Calculated properties

crystal, space group, case, method, remark, result
Zr2N2Te, P-3m1, -, SCAN, -, DOS near EF (about ±0.2 eV) 0.112 states/eV per atom
Ba-Pd-Ag compound Ba6Pd2Ag, P-31m, (0001) face, r2SCAN, -, WF 2.71 eV
Sc-Co-In compound Sc3Co8In, P3m1, -, r2SCAN, -, μ0M 0.78 T; spin polarization ratio at the Fermi level -41 %
InGaZnO4, P2/m, "Al on Ga's site next to a vacancy of In, an ordered alloy", HSE06, Al_Ga–v_In can rearrange into a lower defect; shallow levels aren't counted, q_min (most negative stable charge) -3 e